Simulation summary

Task: estimate the r2SCAN result for the (211) surface of CsMgAlF6 in Imma.
Answer: surface energy 0.74 J/m²

Task: estimate the HISS+SOC result for the (100) surface of BaPd2Sn2 in P4/nmm (9.5 Å film) (remark: doubtful: it includes the strain energy of another functional's geometry).
Answer: surface energy 0.78 J/m²

Q: What does PBEsol give for a (010)-oriented surface of Ti-Ta-Al compound Ti₂TaAl₃ in Cmmm (5.9 Å thick film)?
A: The surface energy is 1.81 J/m².

Task: estimate the r2SCAN result for a (101)-oriented surface of scandium silicide (Sc₅Si₃) in I4/mcm (9.5 Å thick film).
Answer: surface energy 1.35 J/m²

Q: What does r2SCAN give for a (001)-oriented surface of Ta-Pd compound Ta₂Pd₃ in I4/mmm?
A: The surface energy is 1.25 J/m².

Task: estimate the r2SCAN+rVV10 result for a (101̄4)-oriented surface of HgZnTeSe in R3m.
Answer: surface energy 0.42 J/m²

Task: estimate the r2SCAN result for a (010)-oriented surface of cesium titanium sulfide (Cs₃TiS₃) in P1̄.
Answer: surface energy 0.24 J/m²

Q: What does r2SCAN give for the (110) surface of AgAlO2 in Pna21?
A: The surface energy is 1.16 J/m².

Q: What does PBEsol give for a (0001)-oriented surface of Sc-Hf-Ni compound ScHf₂Ni₉ in R3̄m (non-spin-polarized)?
A: The surface energy is 2.31 J/m².

Task: estimate the r2SCAN result for a (001)-oriented surface of manganese palladium germanide (Mn₉Pd₁₀Ge₈) in Cm.
Answer: surface energy 1.05 J/m²

Task: estimate the r2SCAN result for a (001)-oriented surface of Mg-Zr-Pd compound MgZr₃Pd₁₂ in P4/mmm.
Answer: surface energy 1.48 J/m²

Task: estimate the r2SCAN+rVV10 result for a (100)-oriented surface of GeSiSe₄ in I4̄.
Answer: surface energy 0.52 J/m²

Q: What does r2SCAN+rVV10 give for the (101) surface of InAlSb2 in I-42d?
A: The surface energy is 0.75 J/m².

Task: estimate the HSE06 result for a (101̄1)-oriented surface of iron antimonide (Fe₂Sb₃) in R3̄c (10.4 Å thick film) (remark: doubtful: it includes the strain energy of another functional's geometry).
Answer: surface energy 0.32 J/m²

Task: estimate the r2SCAN result for a (011̄5)-oriented surface of scandium nickel phosphide (ScNi₄P₂) in R3̄m (non-spin-polarized).
Answer: surface energy 1.64 J/m²

Q: What does PBEsol give for the (10-10) surface of Ga2AlSb3 in P63mc (7.5 Å film)?
A: The surface energy is 0.49 J/m².

Q: What does r2SCAN give for a (303̄2)-oriented surface of Fe2P-type Pd₂Ge?
A: The surface energy is 1.33 J/m².

Q: What does HSE06 give for a (0001)-oriented surface of hexagonal YH₃O₃ in P6₃/m (5.2 Å thick film)?
A: The surface energy is 0.68 J/m².

Task: estimate the r2SCAN+rVV10 result for a (001)-oriented surface of CuInSnS₄ thiospinel in Imma.
Answer: surface energy 0.65 J/m²

Q: What does r2SCAN give for a (102)-oriented surface of KYC₈O₈ in P4/mcc (remark: perhaps lowered by a distortion)?
A: The surface energy is 0.70 J/m².

Q: What does r2SCAN give for a (111)-oriented surface of KTlIn₂Ta₃WO₁₂ in P1̄?
A: The surface energy is 0.76 J/m².

Task: estimate the r2SCAN+rVV10 result for a (121)-oriented surface of cadmium beryllium telluride (Cd₄BeTe₅) in I4̄.
Answer: surface energy 0.52 J/m²

Q: What does r2SCAN give for a (112)-oriented surface of potassium gadolinium sulfide (KGdS₄) in P4/nbm?
A: The surface energy is 0.45 J/m².

Task: estimate the r2SCAN result for a (111)-oriented surface of L12 Zr₃In (outermost layer Zr₃In, subsurface Zr₃In).
Answer: surface energy 1.66 J/m²